With PBEsol+DMFT, we obtain for MgZrNi2 [Amm2] a Sommerfeld constant of 7.160 mJ/(mol K²).

Calculations on LaScGa2Al2 [P-3m1] with r²SCAN yield an energy above hull (E_hull) of 65 meV/atom, a cohesion energy of 4.08 eV atom⁻¹, a N(E_F) of 0.54 per eV per atom, a Sommerfeld constant without mass enhancement of 7.62 mJ/(mol K²) and a crystal density of 5.06 g/cc.

With r²SCAN, we obtain for Y6Co2Al [Immm, no. 71] an energy above hull (E_hull) of 6 meV/atom, a cohesion energy of 4.37 eV atom⁻¹, a N(E_F) of 0.70 per eV per atom, a Sommerfeld constant without mass enhancement of 14.76 mJ/(mol K²) and a crystal density of 4.97 g/cc.

With r²SCAN, we obtain for LuNiSiN [P4/nmm, no. 129] a lowest ω_opt(Γ) (< 0 if imaginary) of 91.07 cm^-1, a direction-averaged CLTE at 300 K of 9.242 ×10⁻⁶ K⁻¹, a Gruneisen gamma at 300 K of 1.742, a heat capacity C_p at 300 K of 84.04 J/(mol K) and an entropy at 298.15 K of 94.72 J/(mol K).

With r²SCAN, we obtain for Y4Cu3O4S4 [I-42m, no. 121] an energy above hull (E_hull) of 64 meV/atom, a cohesion energy of 5.79 eV atom⁻¹, a N(E_F) of 0.40 per eV per atom, a Sommerfeld constant without mass enhancement of 14.1 mJ/(mol K²) and a crystal density of 5.15 g/cc.

With r²SCAN, we obtain for CaAu2Al5 [Immm, no. 71] an energy above hull (E_hull) of 26 meV/atom, a cohesion energy of 3.85 eV atom⁻¹, a N(E_F) of 0.30 per eV per atom, a Sommerfeld constant without mass enhancement of 5.60 mJ/(mol K²), a crystal density of 6.27 g/cc and a formation enthalpy with spin-orbit coupling of -0.521 eV atom⁻¹.

With r²SCAN, we obtain for WNiRu2 [P4/mmm] an energy above hull (E_hull) of 29 meV/atom, a cohesion energy of 6.33 eV atom⁻¹, a N(E_F) of 0.49 per eV per atom, a Sommerfeld constant without mass enhancement of 4.64 mJ/(mol K²), a crystal density of 13.89 g/cc and a formation enthalpy with spin-orbit coupling of -0.023 eV atom⁻¹.

With r²SCAN, we obtain for AgAu7In2Bi2 [C2/m] an energy above hull (E_hull) of 84 meV/atom, a cohesion energy of 3.05 eV atom⁻¹, a N(E_F) of 0.38 per eV per atom, a Sommerfeld constant without mass enhancement of 10.8 mJ/(mol K²), a crystal density of 13.33 g/cc and a formation enthalpy with spin-orbit coupling of -0.033 eV atom⁻¹.

Calculations on TaZnPtNi [I-4m2, no. 119] with PBEsol+DMFT yield a Sommerfeld constant of 6.372 mJ/(mol K²).

Calculations on CaPt6B4 [P-3m1, no. 164] with r²SCAN yield an energy above hull (E_hull) of 84 meV/atom, a cohesion energy of 5.99 eV atom⁻¹, a N(E_F) of 0.28 per eV per atom, a Sommerfeld constant without mass enhancement of 7.3 mJ/(mol K²), a crystal density of 12.23 g/cc and a formation enthalpy with spin-orbit coupling of -0.420 eV atom⁻¹.

Calculations on Sc5RhPt4 [P4/mmm, no. 123] with r²SCAN yield an energy above hull (E_hull) of 16 meV/atom, a cohesion energy of 6.08 eV atom⁻¹, a N(E_F) of 0.49 per eV per atom, a Sommerfeld constant without mass enhancement of 11.6 mJ/(mol K²), a crystal density of 10.52 g/cc and a formation enthalpy with spin-orbit coupling of -1.234 eV atom⁻¹.

Calculations on La3Co2Ga3 [C2/m] with PBEsol+DMFT yield a Sommerfeld constant of 11.952 mJ/(mol K²).

Calculations on BaSrAgSb [F-43m, no. 216] with r2SCAN+rVV10 yield a C_v(50 K) of 66.8 J/(mol K), a C_v(100 K) of 89.2 J/(mol K), a C_v(200 K) of 96.8 J/(mol K), a C_v(298 K) of 98.4 J/(mol K), a C_v(600 K) of 99.6 J/(mol K) and a C_v(1000 K) of 99.6 J/(mol K).

With PBEsol+DMFT, we obtain for Ti2Cu3 [Cmcm, no. 63] ([001]–[100] shear strain: +3%) a Sommerfeld constant of 29.830 mJ/(mol K²).

With PBEsol+DMFT, we obtain for a freestanding sheet of RuTlOCl4 [C2/m, no. 12] (thickness 1 layer) a Sommerfeld constant of 4.718 mJ/(mol K²).

Calculations on Sr2PdAs3 [Fmmm] with r2SCAN+rVV10 yield an energy above hull (E_hull) of 75 meV/atom, a cohesion energy of 3.88 eV atom⁻¹, a N(E_F) of 0.41 per eV per atom, a Sommerfeld constant without mass enhancement of 5.76 mJ/(mol K²) and a crystal density of 5.74 g/cc.